Calculated properties

TaNbC [P2/m] by DFT (PBEsol) -> conventional cell volume (6 atoms) 82.20 Å³
TiW [#131] by r²SCAN+SOC -> conventional cell volume 130.3 Å³, number of formula units Z 4
CdSr2Ba [#139] by hybrid DFT (HSE06) -> conventional cell volume (Z = 4) 764.0 Å³
Al2RhPt [#119] by MS-PBEl -> conventional cell volume 112.6 Å³, number of atoms in the cell 8, volume per atom 14.08 Å³
TaO4Cl [#11] by r²SCAN+rVV10 -> conventional cell volume (Z = 2) 172.2 Å³
Zn2CdO3 [#69] by DFT (PBEsol) (remark: doubtful: it relaxed to a cell whose proportions differ from the given one's by over 8%) -> conventional cell volume (Z = 4) 264.3 Å³, volume per atom 11.01 Å³
ReWO6 [#123] by rev-vdW-DF2 -> conventional cell volume 107.8 Å³, number of atoms in the cell 8
MnTc2Ti [#225] by DFT (r2SCAN) -> conventional cell volume (Z = 4) 225.1 Å³
BiLiS2 [#164] by r²SCAN+D4 -> conventional cell volume (12 atoms) 255.1 Å³
ThBaS3 [#62] by DFT (r2SCAN) -> conventional cell volume (20 atoms) 551.6 Å³
InSc3N4 [#215] by PET-OMat-S+D3(BJ) (machine-learned potential) -> conventional cell volume 117.2 Å³, number of formula units Z 1, volume per atom 14.65 Å³
Ag3Sb [#59] by hybrid DFT (HSE06) -> conventional cell volume 157.2 Å³, number of formula units Z 2
cubic ZrN by DFT (LDA) -> conventional cell volume (Z = 4) 91.86 Å³
C22H24S4 [P-1] by SevenNet-l3i5+D3(BJ) (machine-learned potential) -> conventional cell volume 965.4 Å³, number of formula units Z 2, volume per atom 9.654 Å³
SnZn2Cs2Te4 [#12] by PBEsol+U -> conventional cell volume 622.7 Å³, number of atoms in the cell 18
CaInI3 [R3m] by PET-OMAD-S (machine-learned potential) -> conventional cell volume (hexagonal axes, Z = 3) 685.9 Å³
NiMoB2 [#11] by DFT (PBEsol) -> conventional cell volume (8 atoms) 72.66 Å³
SnCs2H5F [#107] by DFT (r2SCAN) -> conventional cell volume 363.0 Å³, number of atoms in the cell 18
ScYCa4Se6 [#12] by DFT (r2SCAN) -> conventional cell volume 586.6 Å³, number of formula units Z 2
Al2CaSi2O8 [#147] by SCAN+rVV10 -> conventional cell volume 165.4 Å³, number of atoms in the cell 13
HfNiGe [P63mc] by SevenNet-0 (machine-learned potential) -> conventional cell volume (6 atoms) 94.18 Å³
Sc8P2As2Bi3Sb [#12] by DFT (PBEsol) -> conventional cell volume (32 atoms) 711.9 Å³
AgSr8Ba23O32 [#123] by r²SCAN0 -> conventional cell volume 1270 Å³, number of atoms in the cell 64, volume per atom 19.85 Å³
ScGaTeS2 [P-3m1] by HSE06+D3 -> conventional cell volume (10 atoms) 240.3 Å³
SbS2 [#12] by r²SCAN+D3(BJ) -> conventional cell volume (12 atoms) 300.6 Å³
Co2CaSi2 [#139] by BEEF-vdW -> conventional cell volume 150.6 Å³, number of atoms in the cell 10
GeSi7 [#35] by GFN1-xTB (tight binding) -> conventional cell volume 374.2 Å³, number of formula units Z 2
In2Sb2SeTe5 [#8] by PBE+D3(BJ) -> conventional cell volume (20 atoms) 598.4 Å³
Ba2ThS6 [I41/amd] by r²SCAN+rVV10 -> conventional cell volume (Z = 4) 945.0 Å³, volume per atom 26.25 Å³
RbMg2AlSe4 [Ama2] by HSEsol -> conventional cell volume (32 atoms) 911.0 Å³
Mn4PtFe4 [#139] by SevenNet-l3i5 (machine-learned potential) -> conventional cell volume (Z = 2) 200.0 Å³, volume per atom 11.11 Å³
CeIr2 [Fd-3m] by optB88-vdW -> conventional cell volume 445.0 Å³, number of atoms in the cell 24